VPd$_3$Pt$_4$ (C2/m) was studied in DFT (r2SCAN), where its modulus of hydrostatic compression equals 228 GPa. Within DFT (r2SCAN), Sc12Ni6Pt (Im-3) is found to have a modulus of hydrostatic compression of 87.5 GPa. Ba$_3$IrAu (P2$_1$/m) was studied in DFT (r2SCAN), where its modulus of hydrostatic compression equals 19.2 GPa. Ti4CN (P2/m) was studied in DFT (r2SCAN), where its modulus of hydrostatic compression equals 163 GPa. BaRuSi (Cmcm) was studied in r2SCAN+rVV10, where its modulus of hydrostatic compression equals 15.4 GPa. Within DFT (r2SCAN), YZrGe (I4/mmm) is found to have a modulus of hydrostatic compression of 81.6 GPa. Within DFT (r2SCAN), Mo$_4$Ru (C2/m) is found to have a modulus of hydrostatic compression of 273 GPa.